Computed values

DFT-PBEsol run on HgCdS2 in P3m1 finished: unit-cell volume = 100.7 Å³, number of formula units Z = 1, volume per atom = 25.17 Å³
HSE06+D3(BJ) run on monoclinic VSnSSe3 in Cm, #8 finished: unit-cell volume (12 atoms) = 258.6 Å³, volume per atom = 21.55 Å³
DFT (r2SCAN) run on rutile-type ZrO2 in P42/mnm finished: unit-cell volume (Z = 2) = 77.31 Å³
DFT (r2SCAN) run on orthorhombic ScCrMn in Amm2, #38 finished: unit-cell volume (24 atoms) = 421.4 Å³, volume per atom = 17.56 Å³
DFT (r2SCAN) run on ScNb4B6 in Cmmm finished: unit-cell volume = 241.6 Å³, number of atoms in the cell = 22
r2SCAN+rVV10 run on triclinic MoNi3As3 in P1, #1 finished: unit-cell volume (Z = 8) = 778.4 Å³
DFT (r2SCAN) run on monoclinic ZnScAlO4 in P2/m, #10 finished: unit-cell volume = 151.5 Å³, number of formula units Z = 2, volume per atom = 10.82 Å³
hybrid DFT (HSE06) run on V2Ru3Cu in P4/mmm finished: unit-cell volume = 77.93 Å³, number of formula units Z = 1, volume per atom = 12.99 Å³